| Formula | Symmetry | Method | Result |
|---|---|---|---|
| bismuth scandate (BiScO₃) | R3c | PBE | volume of the conventional unit cell (hexagonal axes, 30 atoms) 423.5 Å³ |
| intermetallic HfMoCo₄ | F4̄3m | r2SCAN | volume of the conventional unit cell (Z = 4) 297.8 Å³; volume per atom 12.41 Å³ |